Calculated properties

DFT (r2SCAN) gives Se substituting for S (site 4 of 5) in 15R-ZnS [R3m] (1 in 20) a lattice constant a of 3.819 Å, a lattice constant c of 46.85 Å, a mean distance from the doped site to its 4 nearest neighbours of 2.418 Å and a change in volume per atom of 0.771 %.
PBE+D3(BJ) predicts that bismuth replacing selenium (site 2 of 2) in γ-gallium selenide (on 1 of 14 sublattice sites) has a lattice constant a of 3.824 Å, a lattice constant c of 23.46 Å, a mean distance from the doped site to its 3 nearest neighbours of 2.679 Å and a change in volume per atom of 1.439 %.